Simulation summary

Within vdW-DF3-opt1, PbMo3Nb3Ge in R3 is found to have a unit cell volume (hexagonal axes, Z = 3) of 402.8 Å³.